| compound | system | theory | remark | extinction ratio of the wire-grid polarizer at 193 nm [dB] | wire-grid pass-axis transmission (193 nm) [%] | film refractive index at 193 nm | extinction coefficient k of the film at 193 nm |
|---|---|---|---|---|---|---|---|
| trirutile NiTa$_2$O$_6$ | gap: HSE06, wavelength: 193, period: 100, width: 30, height: 150 | an index that was given by hand | with an index that was given by hand | 49.1 | 28 | 2.21 | 1.13 |